* TlFeTiS3 [P-1]: DFT (r2SCAN) calculated bandgap energy 0.33 eV
* SnH6C2P2O6 [P63]: r²SCAN+rVV10 barrier height for layer gliding 0.11 meV/Å^2, interlayer sliding barrier (at the harder gap if there are two) 0.11 meV/Å^2